We ran HSE06 on a statistically disordered mixed crystal of GeSe1−xTex (x = 0.125) [Pnma] and found that its theoretical band gap with spin-orbit coupling is 1.22 eV.
When YRh2Sn [I4/mmm] is calculated with r2SCAN, the states at Fermi level with spin-orbit coupling is 0.35 per eV per atom.
We ran r²SCAN+rVV10 on recoil-free γ-ray resonance absorption by tin-119 in CsTlSnSe3 [C2/m] and found that its isomer shift against CaSnO3 or SnO2 (Sn) is 1.55 mm/s, its quadrupole splitting (Sn) is -0.96 mm/s, its field gradient Vzz (Sn) is 10.5 ×10²¹ V/m² and its field gradient's asymmetry (Sn) is 0.82.
We ran r²SCAN with HSE06 band edges on N on S's site in AgCuHgSiS4 [I-4] (remark: further charges may be stable) and found that its unpaired electrons (charge 0) is 1 and its unpaired electrons (charge -1) is 0.00.